{"compound": "Ra₂SrRhO₆", "space_group": "Fm-3m", "method": "r2SCAN", "E_above_hull [meV per atom]": 0.0, "cohesive energy per atom [eV/atom]": 4.86, "density ρ [g/cc]": 7.65, "formation enthalpy with spin-orbit coupling [eV/atom]": -2.137}